Simulation summary

According to r2SCAN meta-GGA, Cu2 Ga1 La1 (R-3m) has a field gradient Vzz (La) of -8.37 ×10²¹ V/m², a field gradient's asymmetry (La) of 0.00, a quadrupole coupling size (La) of 41.7 MHz, a highest NQR line (La) of 8.93 MHz, a field gradient Vzz (Cu) of 6.57 ×10²¹ V/m² and a field gradient's asymmetry (Cu) of 0.00.